DFT results

compound & space group & theory & remark & result \\
\hline
Mg4ZnSTe3Se & No. 1 & HSE06 hybrid DFT & - & unit cell volume (10 atoms) 287.7 Å³ \\
α-P4S4 & - & r2SCAN+D4 & - & unit cell volume 749.4 Å³; number of atoms in the cell 32; volume per atom 23.42 Å³ \\
Sn3GeO8 & No. 65 & DFT (PBE) & - & unit cell volume 284.3 Å³; number of formula units Z 2; volume per atom 11.85 Å³ \\
Y2Sc2AlN5 & R-3m & r2SCAN meta-GGA & - & unit cell volume (hexagonal axes, 30 atoms) 361.3 Å³; volume per atom 12.04 Å³ \\
HfAs2 & No. 129 & r2SCAN meta-GGA & - & unit cell volume (Z = 2) 112.9 Å³ \\
BaAg2TiS4 & No. 121 & r2SCAN meta-GGA & - & unit cell volume 385.8 Å³; number of atoms in the cell 16 \\
TaIrNi4 & No. 216 & DFT (PBEsol) & - & unit cell volume (Z = 4) 283.7 Å³; volume per atom 11.82 Å³ \\
Mg4CuAg3Sb4 & No. 215 & r2SCAN meta-GGA & - & unit cell volume 265.8 Å³; number of formula units Z 1 \\
LaCeMn2Al6 & Fm-3m & DFT (PBEsol) & - & unit cell volume (40 atoms) 760.5 Å³ \\
Ti6GaSi & No. 187 & PET-OMat-S (machine-learned potential) & - & unit cell volume (8 atoms) 127.9 Å³ \\
γ′-TiNi3 & - & optB88-vdW & - & unit cell volume 46.66 Å³; number of formula units Z 1; volume per atom 11.67 Å³ \\
PbSi2Ge3 & No. 156 & r2SCAN meta-GGA & - & unit cell volume 292.3 Å³; number of formula units Z 2 \\
BaLa2Te4 & No. 227 & HSE06 hybrid DFT & - & unit cell volume 2600 Å³; number of formula units Z 8 \\
CsPaF6 & No. 67 & DFT (PBEsol) & - & unit cell volume 624.6 Å³; number of formula units Z 4 \\
IrVO3 & No. 6 & r2SCAN+U & - & unit cell volume (Z = 14) 744.8 Å³ \\
Ti3Cu & No. 139 & EAM (force field) & doubtful: it relaxed to a cell whose proportions differ from the given one's by over 8% & unit cell volume (Z = 2) 130.9 Å³; volume per atom 16.36 Å³ \\